Computed values

## Pt₃Ta₂S₈ (Pbam, #55)
r2SCAN meta-GGA results
isochoric heat capacity (50 K): 68 J/(mol K)
isochoric heat capacity (100 K): 147 J/(mol K)
isochoric heat capacity (200 K): 248 J/(mol K)
isochoric heat capacity (298 K): 285 J/(mol K)
isochoric heat capacity (600 K): 313 J/(mol K)
isochoric heat capacity (1000 K): 320 J/(mol K)

## Ba2YTaO6 (I4/m)
r2SCAN, harmonic, at constant volume results
harmonic heat capacity at 298 K by r2SCAN: 208 J/(mol K)

## layered MnLi₂O₃ (C2/m, #12)
r2SCAN+U results
isochoric heat capacity (50 K): 4.2 J/(mol K)
isochoric heat capacity (100 K): 24.6 J/(mol K)
isochoric heat capacity (200 K): 76.8 J/(mol K)
isochoric heat capacity (298 K): 106.8 J/(mol K)
isochoric heat capacity (600 K): 136.8 J/(mol K)
isochoric heat capacity (1000 K): 144.6 J/(mol K)

## In₂PdRh₃Y₂ (P3m1, #156)
r2SCAN meta-GGA results
energy above hull: 89 meV/atom
cohesive energy: 4.92 eV/atom
states at Fermi level: 0.54 per eV per atom
unenhanced Sommerfeld coefficient: 10.24 mJ/(mol K²)
density: 8.74 g/cm³

## ScY₂ (R3m, #160)
r2SCAN meta-GGA results
energy above hull: 53 meV/atom
cohesive energy: 4.04 eV/atom
states at Fermi level: 0.83 per eV per atom
unenhanced Sommerfeld coefficient: 5.88 mJ/(mol K²)
density: 4.04 g/cm³

## Ge₀.₁₁As₀.₀₉P₀.₁₂Se₀.₆₈ glass
r2SCAN+rVV10 results
remark: a learned potential made the glass
vibrational entropy at 300 K: 4.79 k_B per atom
zero-point energy: 29.9 meV/atom

## PuCd₂Cs₃Cl₉ (P3̄m1, #164)
r2SCAN+rVV10 results
energy above hull: 59 meV/atom
cohesive energy: 3.39 eV/atom
states at Fermi level: 0.27 per eV per atom
unenhanced Sommerfeld coefficient: 9.4 mJ/(mol K²)
density: 4.26 g/cm³
formation energy with spin-orbit coupling: -2.012 eV/atom

## AlNi₂Mg (Fm3̄m, #225)
PBEsol+DMFT results
electronic heat capacity coefficient γ: 5.728 mJ/(mol K²)

## Mo₅AlTi (Fmm2, #42)
PBEsol+DMFT results
electronic heat capacity coefficient γ: 13.650 mJ/(mol K²)

## Y2MnScS6 (P21/c)
r2SCAN meta-GGA results
isochoric heat capacity (50 K): 51 J/(mol K)
isochoric heat capacity (100 K): 131 J/(mol K)
isochoric heat capacity (200 K): 205 J/(mol K)
isochoric heat capacity (298 K): 227 J/(mol K)
isochoric heat capacity (600 K): 244 J/(mol K)
isochoric heat capacity (1000 K): 247 J/(mol K)

## Sc₂N (R3̄m, #166)
r2SCAN meta-GGA results
energy above hull: 53 meV/atom
cohesive energy: 5.70 eV/atom
states at Fermi level: 0.47 per eV per atom
unenhanced Sommerfeld coefficient: 3.30 mJ/(mol K²)
density: 3.57 g/cm³

## HfSeH₂ (R3m, #160)
r2SCAN meta-GGA results
entropy at 298.15 K: 69.40 J/(mol K)